Calculated properties

1. cassiterite (tin(IV) oxide), oxygen divacancy (V(O)–V(O)): HSE06 spin magnetic moment in the +2 charge state 0 μB
2. monoclinic zirconium(IV) oxide [P21/c, monoclinic], lanthanum–nitrogen defect pair (La(Zr)–N(O)): HSE06 spin magnetic moment in the +3 charge state 1 μB, spin magnetic moment in the +1 charge state 1 μB, spin magnetic moment in the 0 charge state 0 μB, spin magnetic moment in the -2 charge state 0 μB
3. zinc blende gallium monoarsenide [F-43m, cubic], gallium-on-arsenic antisite defect (Ga(As)): HSE06 spin magnetic moment in the -1 charge state 1 μB, spin magnetic moment in the -2 charge state 0 μB
4. ordered Hf0.5Zr0.5O2 [Pc, monoclinic], magnesium–silicon defect pair (Mg(Hf)–Si(Hf)), ordered alloy: HSE06 (remark: the host may rearrange around Mg_Hf–Si_Hf(+1); a lower state of Mg_Hf–Si_Hf(+1) may be missing) spin magnetic moment in the +1 charge state 1 μB
5. elemental silicon-I, indium–tellurium defect pair (In(Si)–Te(Si)): HSE06 spin magnetic moment in the +1 charge state 0 μB, spin magnetic moment in the 0 charge state 1 μB
6. wurtzite aluminium nitride [P63mc, hexagonal], zirconium–nitrogen defect pair (Zr(Al)–N(i)): HSE06 spin magnetic moment in the +1 charge state 1 μB, spin magnetic moment in the 0 charge state 0 μB, spin magnetic moment in the -2 charge state 0 μB
7. bixbyite diindium trioxide [Ia-3, cubic], gallium incorporated on the indium sublattice (Ga(In)): HSE06 spin magnetic moment in the +1 charge state 1 μB, spin magnetic moment in the 0 charge state 0 μB
8. alpha-aluminum(III) oxide, carbon–silicon defect pair (C(Al)–Si(Al)): HSE06 spin magnetic moment in the +3 charge state 1 μB, spin magnetic moment in the +2 charge state 0 μB, spin magnetic moment in the +1 charge state 1 μB, spin magnetic moment in the 0 charge state 0 μB, spin magnetic moment in the -1 charge state 1 μB
9. 2H-tungsten(IV) selenide [P63/mmc, hexagonal], vacancy–hydrogen defect pair (V(Se)–H(i)): HSE06 spin magnetic moment in the +1 charge state 0 μB, spin magnetic moment in the 0 charge state 1 μB
10. ferroelectric orthorhombic hafnium(IV) oxide, titanium incorporated on the hafnium sublattice (Ti(Hf)): HSE06 (remark: the host may rearrange around Ti_Hf(+2)) spin magnetic moment in the +2 charge state 2 μB
11. orthorhombic disilicon dinitride oxide [Cmc21, orthorhombic], vacancy–hydrogen defect pair (V(Si)–H(i)): HSE06 (remark: the host may rearrange around v_Si–H_i(+1)) spin magnetic moment in the +1 charge state 0 μB
12. diamond-cubic Ge [Fd-3m], C on Ge's site next to S on Ge's site: HSE06 spin magnetic moment in the +1 charge state 1 μB, spin magnetic moment in the 0 charge state 0 μB
13. monoclinic indium gallium zinc oxide [P2/m, monoclinic], gallium–gallium defect pair (Ga(Zn)–Ga(Zn)), ordered alloy: HSE06 spin magnetic moment in the +2 charge state 0 μB
14. 2H-moly disulfide [P63/mmc, hexagonal], vacancy–hydrogen defect pair (V(Mo)–H(i)): HSE06 (remark: v_Mo–H_i(-3) may not be converged) spin magnetic moment in the -3 charge state 0 μB
15. h-boron nitride [P63/mmc, hexagonal], boron-on-nitrogen antisite defect (B(N)): HSE06 spin magnetic moment in the 0 charge state 0 μB, spin magnetic moment in the -1 charge state 1 μB, spin magnetic moment in the -2 charge state 0 μB
16. cubic magnesium monoxide [Fm-3m, cubic], boron–gallium defect pair (B(Mg)–Ga(Mg)): HSE06 (remark: B_Mg–Ga_Mg(-2) has rearranged away from the named sites) spin magnetic moment in the -2 charge state 0 μB
17. zinc blende gallium(III) antimonide [F-43m, cubic], beryllium–zinc defect pair (Be(Ga)–Zn(Ga)): HSE06 spin magnetic moment in the -2 charge state 0 μB
18. cubic calcium difluoride, missing fluorine atom (V(F)): HSE06 spin magnetic moment in the +1 charge state 0 μB, spin magnetic moment in the 0 charge state 1 μB, spin magnetic moment in the -1 charge state 0 μB
19. zinc blende indium monophosphide [F-43m, cubic], cadmium–hydrogen defect pair (Cd(In)–H(i)): HSE06 spin magnetic moment in the 0 charge state 0 μB
20. β-gallium sesquioxide, lithium–lithium defect pair (Li(Ga)–Li(i)): HSE06 (remark: the host may rearrange around Li_Ga–Li_i(+2)) spin magnetic moment in the +2 charge state 1 μB
21. bromellite (beryllium monoxide), lithium–vacancy defect pair (Li(Be)–V(Be)): HSE06 (remark: Li_Be–v_Be can rearrange into a lower defect) spin magnetic moment in the 0 charge state 3 μB, spin magnetic moment in the -1 charge state 2 μB, spin magnetic moment in the -2 charge state 1 μB, spin magnetic moment in the -3 charge state 0 μB
22. wurtzite GaN [P63mc], Li on Ga's site next to interstitial H: HSE06 spin magnetic moment in the +1 charge state 2 μB, spin magnetic moment in the 0 charge state 1 μB, spin magnetic moment in the -1 charge state 0 μB
23. cubic diamond (carbon), boron–phosphorus defect pair (B(C)–P(C)): HSE06 spin magnetic moment in the 0 charge state 0 μB
24. zinc-blende SiGe [F-43m], Ga on Si's site next to P on Si's site, an ordered alloy: HSE06 (remark: Ga_Si–P_Si(0) can rearrange into a lower defect) spin magnetic moment in the 0 charge state 0 μB
25. cubic yttrium sesquioxide [Ia-3, cubic], fluorine–oxygen defect pair (F(O)–O(i)): HSE06 (remark: the host may rearrange around F_O–O_i(+1)) spin magnetic moment in the +1 charge state 0 μB
26. tetragonal strontium titanium trioxide [I4/mcm, tetragonal], missing titanium atom (V(Ti)): HSE06 (remark: sensitive to the host's soft mode; the perfect host can distort, which the reference lacks; the host may rearrange around v_Ti(0); v_Ti can rearrange into a lower defect) spin magnetic moment in the 0 charge state 0 μB
27. rutile titanium(IV) oxide [P42/mnm, tetragonal], oxygen divacancy (V(O)–V(O)): HSE06 (remark: sensitive to the host's soft mode) spin magnetic moment in the 0 charge state 4 μB
28. zinc blende aluminium arsenide [F-43m, cubic], beryllium–vacancy defect pair (Be(Al)–V(Al)): HSE06 (remark: Be_Al–v_Al can rearrange into a lower defect) spin magnetic moment in the -3 charge state 1 μB, spin magnetic moment in the -4 charge state 0 μB
29. tetragonal hafnium(IV) silicate [I41/amd, tetragonal], boron–boron defect pair (B(Si)–B(Si)): HSE06 spin magnetic moment in the -2 charge state 0 μB
30. low quartz (silicon(IV) oxide), sulfur incorporated on the oxygen sublattice (S(O)): HSE06 spin magnetic moment in the +1 charge state 1 μB, spin magnetic moment in the 0 charge state 0 μB